Ru3Zn (space group P-6m2) was studied in DFT-PBEsol, where its unit cell volume equals 53.60 Å³, its number of formula units Z equals 1 and its volume per atom equals 13.40 Å³. InGaAlP3 (space group P3m1) was studied in DFT-r2SCAN, where its volume of the conventional unit cell (6 atoms) equals 132.5 Å³ and its volume per atom equals 22.08 Å³.